We ran r²SCAN, for the best-conducting or the mean polarisation on In₂NbMoS₄ (Pmm2, no. 25) (wavelength: 633, thickness: 10) (remark: above a zero of ε1 at 1.60 eV that is too damped to count) and found that its energy of the first plasmon for the polarisation of highest conductivity or averaged over polarisations is 8.79 eV.
When TeO₂ (Pbcn, no. 60) is calculated with DFT (PBE), the formation energy per atom is -0.99 eV per atom. In the lab, TeO2 (P41212) shows a formation enthalpy of -77.1 kcal/mol (298 K).
When OsAl2 (I4/mmm) (+1% biaxial strain in the (110) plane) is calculated with DFT (PBEsol), the longitudinal acoustic velocity (polycrystalline average) is 6.251 km/s, the vt (polycrystal) is 3.848 km/s and the ΘD (elastic) is 524.9 K.
We ran r2SCAN meta-GGA on TlSbS2 (P-1) and found that its theoretical energy gap is 1.23 eV.
When Nb₂MoRu (P4/mmm, no. 123) is calculated with r2SCAN meta-GGA, the formation energy per atom is -0.27 eV per atom.
We ran GW (G₀W₀@PBE) on berndtite (SnS₂) (P3̄m1, no. 164) (at a pressure of 1.5 GPa) and found that its theoretical direct gap Eg,dir is 2.323 eV. In experiments on SnS2 (CdI2 type, P-3m1) at ambient pressure, the smallest direct gap is 2.88 eV (single crystal, forbidden direct transitions, optical absorption).
When MoPt2-type VNi₂ (ε_biax = -1.5% in the (010) plane) is calculated with DFT (PBE), the theoretical energy gap is 0.00 eV.
We ran r2SCAN meta-GGA on K₆CaSi₈ (Pa3̄, no. 205) and found that its mass density is 1.55 g/cm3 and its cohesive energy of the solid is 3.09 eV per atom.